DFT results

Crystal	Space group	Method	Remark	Magnetic moment per formula unit [μB]
TaPd2Ni	No. 123	HSE03	another spin order may be lower	1.06
Cd2HfO4	No. 12	r²SCAN	-	0.00
Sc2ZrWOs4	P4/mmm	r²SCAN	-	0.00
Na3TiCl6	No. 14	r²SCAN	-	1.0
CdFeBr4	No. 166	r2SCAN+rVV10	-	0.00
Fe2Cr2O5F3	No. 38	r2SCAN+U	-	5.00
CsNaAgF6	C2	r²SCAN	-	1.00
monoclinic SrAl2O4	-	r²SCAN	-	0.00
Pb3P4O13	No. 1	r²SCAN	-	0.00
BaMnFeAs2	No. 119	r²SCAN	-	0.99
Fe7Pt	Im-3m	r²SCAN	-	19.77
PdNi	No. 166	WC	-	1.02